{"compound": "Zr2Nb", "space_group": "P4/nmm", "method": "PBEsol+DMFT", "highest long-lived on-site d-electron moment in the paramagnetic (PM) phase [Bohr magnetons]": 0.147, "largest instantaneous d-shell moment m_inst [Bohr magnetons]": 1.751, "quasiparticle mass enhancement": 1.037}